Q: What does r2SCAN give for amorphous Fe58Cr32B10 (remark: a learned potential made the glass)?
A: The mass per unit volume is 7.11 g/cc.

Task: estimate the r2SCAN result for Co4NiB (Cmcm, orthorhombic).
Answer: theoretical density 8.45 g/cc, ΔE vs. competing phases 69 meV per atom, cohesive energy per atom 5.01 eV atom⁻¹ and N(EF) 0.68 per eV per atom